First-principles data

crystal  symmetry  functional  remark  highest Γ-point phonon frequency [cm⁻¹]
ScSbSTe2  Cm  PET-MAD-S 1.6 (machine-learned potential)  without LO-TO splitting  281